Simulation summary

| Compound | Space group | Method | Remark | First plasmon energy Ep (best-conducting or mean polarisation) [eV] |
|---|---|---|---|---|
| MnNi6As | Fm-3m, No. 225 | r2SCAN+rVV10, for the best-conducting or the mean polarisation | above a zero of ε1 at 0.53 eV that is too damped to count | 17.23 |
| AlHf4N3 | P63/mmc, No. 194 | r2SCAN, for the best-conducting or the mean polarisation | above a zero of ε1 at 0.44 eV that is too damped to count | 17.55 |
| Ni2Al3Ge | Pn-3m, No. 224 | r2SCAN, for the best-conducting or the mean polarisation | above a zero of ε1 at 1.93 eV that is too damped to count | 17.16 |
| Mo2C8O2NCl2F2 | Amm2 | r2SCAN, for the best-conducting or the mean polarisation | - | 2.54 |